Computed values

crystal	space group	theory	result
Cs3CuSiTe3Se	Cm	r²SCAN	unit-cell volume (18 atoms) 730.1 Å³
Ca3P3N7	P2/c	r²SCAN	volume of the conventional unit cell 321.1 Å³; number of formula units Z 2; volume per atom 12.35 Å³